Ba2CePaO6 [Fm-3m] was studied in r2SCAN meta-GGA, where its unit-cell volume equals 725.6 Å³ and its number of formula units Z equals 4.
Ho3PdGe3 [C2/m] was studied in r2SCAN meta-GGA, where its cell volume equals 586.3 Å³, its number of atoms in the cell equals 28 and its volume per atom equals 20.94 Å³.
TiAlO3 [R-3] was studied in MACE-MPA-0 (machine-learned potential), where its cell volume (hexagonal axes) equals 290.4 Å³ and its number of formula units Z equals 6.
Within rigid-ion Morse (force field), barium zirconium oxide [I4/mcm] (remark: doubtful) is found to have a volume of the unit cell of 295.6 Å³, a number of atoms in the cell of 20 and a volume per atom of 14.78 Å³.
Within r2SCAN meta-GGA, BaAcAl6 [Pmm2] is found to have a volume of the unit cell (Z = 2) of 403.4 Å³.
BaCaAs2 [P-6m2] was studied in PET-OMat-S+D3(BJ) (machine-learned potential), where its unit cell volume equals 123.2 Å³ and its number of formula units Z equals 1.
Within optB88-vdW, Cu3Au-type VIr3 is found to have a volume of the conventional unit cell of 56.40 Å³, a number of formula units Z of 1 and a volume per atom of 14.10 Å³.
Within r2SCAN meta-GGA, Li4Ru [I4/m] is found to have a volume of the unit cell (Z = 2) of 142.7 Å³.
Within r2SCAN meta-GGA, orthorhombic strontium zirconium oxide [Pnma] is found to have a unit cell volume of 277.7 Å³, a number of atoms in the cell of 20 and a volume per atom of 13.89 Å³.
Within r2SCAN meta-GGA, lead dibromide [P21/m] is found to have a unit cell volume (Z = 2) of 204.8 Å³ and a volume per atom of 34.13 Å³.
Within SevenNet-l3i5 (machine-learned potential), Nb3Co2RuSi3 [P3m1] is found to have a cell volume (Z = 1) of 141.9 Å³.
Within DFT (PBEsol), BaPbSn2S4 [C2/m] is found to have a cell volume of 424.4 Å³ and a number of atoms in the cell of 16.
Within DFT-LDA, α-plumbic oxide [Pbcn] is found to have a unit cell volume (Z = 4) of 159.7 Å³.
AgFe2SbTe4 [I-42m] was studied in r2SCAN meta-GGA (remark: not the ground state; doubtful: two programs disagree under PBEsol), where its unit cell volume equals 500.6 Å³ and its number of atoms in the cell equals 16.
Within SevenNet-l3i5 (machine-learned potential), CsCuC2 [P4/mmm] is found to have a cell volume V (Z = 1) of 113.9 Å³ and a volume per atom of 28.48 Å³.
Within rSCAN, MgAl [P4/mmm] is found to have a unit cell volume of 37.81 Å³ and a number of atoms in the cell of 2.